| compound | space group | system | theory | thin-film refractive index (n) at λ = 248 nm | k (film, λ = 248 nm) |
|---|---|---|---|---|---|
| monoclinic LiZr3TaN6 | C2 | gap: HSE06, wavelength: 248, period: 100, width: 30, height: 150 | PBEsol with the gap of HSE06, with independent particles | 2.83 | 1.84 |